DFT results

## K2PaPuSe4 (P2/m)
r2SCAN+rVV10 results
total spin moment: 7.00 μB/formula unit

## Mn2 Pb2 S3 Te1 (Pm, #6)
PBEsol results
remark: not the ground state
total spin moment: 10.0 μB/formula unit

## K2NaCuF6 (Fm-3m)
HSE06 results
remark: not the ground state
total spin moment: 2.0 μB/formula unit

## As1 Mg1 P1 Sn1 (I212121, #24)
r2SCAN results
total spin moment: 0.00 μB/formula unit

## Ba2 Ge3 Zn5 (P4mm, #99)
r2SCAN+rVV10 results
total spin moment: 0.00 μB/formula unit

## Ti3 W1 (P21/m, #11)
r2SCAN results
total spin moment: 0.00 μB/formula unit

## Ho5O5BrCl4 (P4/ncc)
r2SCAN+rVV10 results
remark: 4f moments left out
total spin moment: 0.00 μB/formula unit

## P2-NaCoO2 (P63/mmc)
r2SCAN results
total spin moment: 0.00 μB/formula unit

## Gd1 Lu7 O12 (I212121, #24)
r2SCAN results
total spin moment: 7.0 μB/formula unit

## filled skutterudite CeFe4P12 (Im-3)
HSEsol results
total spin moment: 0.06 μB/formula unit

## LaCrOSe2 (Pnma)
PBE results
total spin moment: 3.0 μB/formula unit

## Ba1 Cu2 Te2 (I4/mmm, #139)
r2SCAN+rVV10 results
total spin moment: 0.00 μB/formula unit